[r2SCAN+U+rVV10] FrNiBr3 (space group P63/mmc, no. 194): largest spin moment within a sphere = 1.63 μB, best other order less best altermagnet = -0.8 meV per magnetic atom
[r²SCAN] BaAuGa2Sn (space group Imm2, no. 44): interband ε2 (3 eV) = 15, interband ε2 (5 eV) = 5.6
[r2SCAN with HSE06 band edges] Sr3B6O11F2 (space group P21, no. 4), V_Sr, Wyckoff position 2a (0.44, 0.64, 0.47): zero phonon line (electron capture at charge -1) = 4.94 eV, relaxation energy (electron capture at charge -1) = 1.53 eV, mean phonon energy (electron capture at charge -1) = 108 meV, classical barrier to nonradiative capture (electron capture at charge -1) = 1.90 eV, emission peak if radiative (electron capture at charge -1) = 3.41 eV, emission width at 300 K (electron capture at charge -1) = 0.97 eV
[PBEsol] Pb4ZnS5 (space group I4, no. 79), fixed Pb4CdS5 cell: computed band gap = 0.96 eV
[r²SCAN] NbMnRu2 (space group Fm-3m, no. 225): permittivity at 633 nm (ε1) = 13, permittivity at 633 nm (ε2) = 30
[r2SCAN+rVV10] C16H17BrO4 (space group P21, no. 4): field gradient Vzz (Br) = 72.7 ×10²¹ V/m², field gradient's asymmetry (Br) = 0.05, quadrupole coupling size (Br) = 543 MHz, highest NQR line (Br) = 271 MHz
[r²SCAN] Fe5Ni3 (space group Cmmm, no. 65): bulk modulus = 180 GPa
[HISS] HfPdPtAl (space group F-43m, no. 216): volume = 16.3 Å³ per atom
[r²SCAN] Ca3Ir4Sn13 (space group Pm-3n, no. 223): volume = 23.3 Å³ per atom
[r²SCAN] Ba3ZnRu2O9 (space group P-3m1, no. 164): shear modulus = 73.0 GPa, Young's modulus = 189 GPa, Poisson ratio = 0.29, density = 6.97 g/cm³, hydrostatic bulk modulus = 150 GPa, universal anisotropy index = 0.48
[r²SCAN] Au4BiSb (space group Amm2): resistivity times mean free path along worst axis = 19.4 ×10⁻¹⁶ Ω m²
[r2SCAN+rVV10] Rb3Y2HfS6 (space group C2/m, no. 12): interband ε2 (0.5 eV) = 1.4, interband ε2 (0.75 eV) = 0.26, interband ε2 (1 eV) = 0.04, interband ε2 (1.25 eV) = 0.06, interband ε2 (1.5 eV) = 0.15, interband ε2 (2 eV) = 1.1
[r²SCAN] Y4ZnSe3 (space group I4/mmm, no. 139): volume = 24.3 Å³ per atom
[r²SCAN] Ce2PmSm3N6 (space group C2/m, no. 12) (remark: 4f levels left out): computed band gap = 0.00 eV
[MS-PBEl] ordered Cd0.75Hg0.25Se (space group Pm-3m, no. 221): density of states within about 0.2 eV of the Fermi level = 0.199 states/eV per atom
[r²SCAN] Ba5Bi2O10 (space group Cc): computed non-polar reference's band gap = 1.62 eV
[Meep, on r2SCAN] Ti2CN (space group R-3m, no. 166), gap: HSE06, wavelength: 220, period: 114, width: 34, height: 171: wire grid's extinction ratio at 220 nm = 28.1 dB, wire grid's transmittance at 220 nm = 30 %
[r2SCAN+U] Ag2Cu3F8 (space group P-1, no. 2): energy above hull = 33 meV/atom, density = 5.25 g/cm³
[r2SCAN+rVV10 shifted to the HSE06 gap] RbK2InCl4 (space group P2/m, no. 10): refractive index at long wavelengths = 1.72, electronic permittivity = 2.95, refractive index at 589 nm = 1.76, birefringence at long wavelengths = 0.005, birefringence at 589 nm = 0.004, Abbe number = 22
[r²SCAN] Sc4PtZn3 (space group Pmmm, no. 47): plasma frequency = 3.67 eV, rms Fermi velocity = 4.04 ×10⁵ m/s, resistivity times mean free path = 16.3 ×10⁻¹⁶ Ω m², lowest plasma frequency = 2.86 eV, highest plasma frequency = 4.68 eV, resistivity times mean free path along best axis = 11.2 ×10⁻¹⁶ Ω m²
[r2SCAN+rVV10] Na3ScPu2Se6 (space group C2/m, no. 12): electron density of states mass = 12 m_e, effective density of conduction states at 300 K = 1e+21 per cm³, distance to the next conduction band of its spin = 0.00 eV, distance to the conduction bottom of the other spin = 0.65 eV, hole mass = 0.63 m_e, hole density of states mass = 0.62 m_e
[r²SCAN] Mn2AlGe2 (space group P21/m, no. 11): volume = 15.5 Å³ per atom
[r²SCAN] Ir2Al8Si (space group C2/m, no. 12): field gradient Vzz (Si) = -2.48 ×10²¹ V/m², field gradient's asymmetry (Si) = 0.86
[r2SCAN+rVV10] KScPuCl6 (space group P-31c, no. 163): net moment = 0.67 μB per atom